Calculated properties

Formula  Space group  Functional  Result
K5RbSi6B18  P3m1, No. 156  r2SCAN  shear modulus G 86.9 GPa; Young's modulus E 201 GPa
AuAgBaGe2  I-4m2, No. 119  r2SCAN  shear modulus G 34.7 GPa; Young's modulus E 89.2 GPa; ν 0.28; calculated density 8.54 g/cc; inverse volume compressibility 68.9 GPa; elastic anisotropy (universal index) 0.33